[PET-MAD-S 1.6 (machine-learned potential)] In₃Al₃PSb₅ [P3m1]: unit cell volume = 366.4 Å³, number of atoms in the cell = 12
[rev-vdW-DF2] BaAu2Sn [R-3m]: unit cell volume (hexagonal axes) = 343.3 Å³, number of atoms in the cell = 12
[PBEsol] Nb₅Cr [Cmmm]: unit cell volume = 198.0 Å³, number of formula units Z = 2
[r2SCAN] Ag₃NbSeTe₃ [R3m]: unit cell volume (hexagonal axes) = 647.1 Å³, number of atoms in the cell = 24
[r2SCAN] BaAl₂Si₂ [I4/mmm]: unit cell volume = 230.1 Å³, number of formula units Z = 2
[r2SCAN] ScMnCo [P4mm]: unit cell volume = 93.72 Å³, number of formula units Z = 2, volume per atom = 15.62 Å³
[r2SCAN] Lu₃RhPd₂Ga₃ [P6̄2m]: unit cell volume (Z = 1) = 166.0 Å³
[r²SCAN+D3(BJ)-ATM] CuAl [P6/mmm]: unit cell volume (6 atoms) = 88.19 Å³
[r²SCAN+U] Ag₂CuCoF₆ [P2₁/c]: unit cell volume (20 atoms) = 248.2 Å³
[r2SCAN] La4AsS7 [P-4m2]: unit cell volume (12 atoms) = 276.3 Å³
[PET-MAD-S 1.6 (machine-learned potential)] WTaAl₂ [P3m1]: unit cell volume = 195.6 Å³, number of formula units Z = 3
[r²SCAN+rVV10] ReAsS [Pmn2₁]: unit cell volume = 97.56 Å³, number of formula units Z = 2
[HSE06] ordered ReAs₁.₅P₂.₅ [P1]: unit cell volume (10 atoms) = 170.0 Å³
[r²SCAN+U] Cu₂Ge₃O₈ [C2/m]: unit cell volume = 267.8 Å³, number of atoms in the cell = 26, volume per atom = 10.30 Å³
[r²SCAN+rVV10] Fr2PS5 [P-1]: unit cell volume = 507.2 Å³, number of atoms in the cell = 16
[r2SCAN] Hf₃MnFe₈ [R3m]: unit cell volume (hexagonal axes, Z = 3) = 504.7 Å³